Conduction-band electrons in Ca5(BO3)3F (Cm) was studied in HSE06 + SOC, where its highest power factor over relaxation time (300 K) equals 3.2 ×10¹⁰ W/(m K² s), its highest power factor over relaxation time (600 K) equals 8.5 ×10¹⁰ W/(m K² s) and its highest power factor over relaxation time (900 K) equals 14 ×10¹⁰ W/(m K² s).
Within r2SCAN + SOC, holes in HfTi2Pd4As4 (Pm) (remark: The undoped crystal's own electrons and holes change the coefficient by 10 μV/K or more up to 10²⁰ per cm³ at 300 K, up to 10²¹ at 600 K and up to 10²¹ at 900 K, and the second set's often at heavier doping and lower temperature too. Those values, of which some even have their sign reversed, hang on the overlap, and on giving electrons and holes the same relaxation time. r2SCAN can close a real gap. HSE06 gives these bands no gap) is found to have a highest power factor over relaxation time (300 K) of 4.5 ×10¹⁰ W/(m K² s), a highest power factor over relaxation time (600 K) of 7.5 ×10¹⁰ W/(m K² s) and a highest power factor over relaxation time (900 K) of 9.3 ×10¹⁰ W/(m K² s).
Holes in Ca3Al2O6 (I4/mmm) was studied in HSE06 + SOC, where its highest power factor over relaxation time (300 K) equals 6.2 ×10¹⁰ W/(m K² s), its highest power factor over relaxation time (600 K) equals 14 ×10¹⁰ W/(m K² s) and its highest power factor over relaxation time (900 K) equals 26 ×10¹⁰ W/(m K² s).
Holes in Ca3AsBr3 (Pm-3m) was studied in r2SCAN + SOC, where its highest power factor over relaxation time (with a coefficient of at least 100 microvolt per K, 600 K) equals 16 ×10¹⁰ W/(m K² s).
Within r2SCAN + SOC, conduction-band electrons in CdSnP2 chalcopyrite is found to have a highest power factor over relaxation time (300 K) of 1.1 ×10¹⁰ W/(m K² s), a highest power factor over relaxation time (600 K) of 4.0 ×10¹⁰ W/(m K² s) and a highest power factor over relaxation time (900 K) of 15 ×10¹⁰ W/(m K² s).
Holes in BiSbTe3 (R3m) was studied in r2SCAN + SOC (remark: The undoped crystal's own electrons and holes change the coefficient by 10 μV/K or more up to 10¹⁹ per cm³ at 300 K, up to 10²⁰ at 600 K and up to 10²⁰ at 900 K, and the second set's often at heavier doping and lower temperature too. Those values hang on the gap, and on giving electrons and holes the same relaxation time. r2SCAN usually makes a gap too narrow. HSE06 gives these bands a gap of 0.06 eV), where its highest power factor over relaxation time (300 K) equals 16 ×10¹⁰ W/(m K² s), its highest power factor over relaxation time (600 K) equals 36 ×10¹⁰ W/(m K² s) and its highest power factor over relaxation time (900 K) equals 62 ×10¹⁰ W/(m K² s).
Within r2SCAN + SOC, holes in Mg6PdO8 (Fm-3m) (remark: The holes are so heavy that they may hop rather than move in bands, which the calculation assumes) is found to have a highest power factor over relaxation time (300 K) of 6.6 ×10¹⁰ W/(m K² s), a highest power factor over relaxation time (600 K) of 8.1 ×10¹⁰ W/(m K² s) and a highest power factor over relaxation time (900 K) of 11 ×10¹⁰ W/(m K² s).
Conduction-band electrons in ZnAlSbTe (R3m) was studied in r2SCAN + SOC, where its highest power factor over relaxation time (with a coefficient of at least 100 microvolt per K, 300 K) equals 20 ×10¹⁰ W/(m K² s).
Within HSE06 + SOC, holes in Bi2S3 (R-3m) is found to have a highest power factor over relaxation time (300 K) of 25 ×10¹⁰ W/(m K² s), a highest power factor over relaxation time (600 K) of 57 ×10¹⁰ W/(m K² s) and a highest power factor over relaxation time (900 K) of 85 ×10¹⁰ W/(m K² s).
Holes in ordered BeGeAs1.5P0.5 (C2) was studied in r2SCAN + SOC (remark: The undoped crystal's own electrons and holes change the coefficient by 10 μV/K or more up to 10¹⁸ per cm³ at 900 K, and the second set's often at heavier doping and lower temperature too. Those values hang on the gap, and on giving electrons and holes the same relaxation time. r2SCAN usually makes a gap too narrow. HSE06 gives these bands a gap of 1.24 eV), where its highest power factor over relaxation time (with a coefficient of at least 100 microvolt per K, 300 K) equals 7.2 ×10¹⁰ W/(m K² s) and its highest power factor over relaxation time (with a coefficient of at least 100 microvolt per K, 600 K) equals 30 ×10¹⁰ W/(m K² s).
Within r2SCAN + SOC, holes in SrP2O6 (P21/c) (remark: The holes are so heavy that they may hop rather than move in bands, which the calculation assumes) is found to have a highest power factor over relaxation time (300 K) of 4.2 ×10¹⁰ W/(m K² s), a highest power factor over relaxation time (600 K) of 4.0 ×10¹⁰ W/(m K² s) and a highest power factor over relaxation time (900 K) of 3.5 ×10¹⁰ W/(m K² s).
Within HSE06 + SOC, holes in ordered K1.5Na0.5PO3F (P-3m1) is found to have a highest power factor over relaxation time (300 K) of 9.0 ×10¹⁰ W/(m K² s), a highest power factor over relaxation time (600 K) of 18 ×10¹⁰ W/(m K² s) and a highest power factor over relaxation time (900 K) of 20 ×10¹⁰ W/(m K² s).
Within r2SCAN + SOC, electrons in Sr2MgCrN4 (Pmmn) (remark: The undoped crystal's own electrons and holes change the coefficient by 10 μV/K or more up to 10¹⁸ per cm³ at 900 K, and the second set's often at heavier doping and lower temperature too. Those values hang on the gap, and on giving electrons and holes the same relaxation time. r2SCAN usually makes a gap too narrow. HSE06 gives these bands a gap of 1.97 eV) is found to have a highest power factor over relaxation time (300 K) of 8.5 ×10¹⁰ W/(m K² s), a highest power factor over relaxation time (600 K) of 17 ×10¹⁰ W/(m K² s) and a highest power factor over relaxation time (900 K) of 24 ×10¹⁰ W/(m K² s).
Within HSE06 + SOC, conduction-band electrons in corundum-type In2O3 is found to have a highest power factor over relaxation time (300 K) of 1.9 ×10¹⁰ W/(m K² s), a highest power factor over relaxation time (600 K) of 5.2 ×10¹⁰ W/(m K² s) and a highest power factor over relaxation time (900 K) of 9.4 ×10¹⁰ W/(m K² s).
Conduction-band electrons in Cu2HgSnSe2S2 (Fmm2) was studied in r2SCAN + SOC (remark: The undoped crystal's own electrons and holes change the coefficient by 10 μV/K or more up to 10¹⁸ per cm³ at 300 K, up to 10¹⁹ at 600 K and up to 10¹⁹ at 900 K, and the second set's often at heavier doping and lower temperature too. Those values hang on the gap, and on giving electrons and holes the same relaxation time. r2SCAN usually makes a gap too narrow. HSE06 gives these bands a gap of 0.54 eV), where its highest power factor over relaxation time (300 K) equals 3.1 ×10¹⁰ W/(m K² s), its highest power factor over relaxation time (600 K) equals 11 ×10¹⁰ W/(m K² s) and its highest power factor over relaxation time (900 K) equals 21 ×10¹⁰ W/(m K² s).
Within r2SCAN + SOC, holes in MgAl2Se4 (R-3m) is found to have a highest power factor over relaxation time (with a coefficient of at least 100 microvolt per K, 300 K) of 3.2 ×10¹⁰ W/(m K² s).